First-principles data

cubic La3Ag3Bi4 intermetallic [I-43d, #220]
functional: MACE-MPA-0 (machine-learned potential)
shear modulus (Hill average): 28.85 GPa
Young's modulus (Hill average): 73.51 GPa
elastic constant C11: 90.05 GPa
elastic constant C12: 36.29 GPa
elastic constant C44: 30.24 GPa
Poisson's ratio (Hill average): 0.274

Pt4Cu3 [P63/mmc], (0001) surface
functional: r2SCAN meta-GGA
work function: 5.70 eV